Computed values

VOF2 in Cc was studied in the RPA on the spins' coupling (on r2SCAN+U's orbitals), where its E_AFM − EFM (RPA) equals -7 meV per magnetic atom.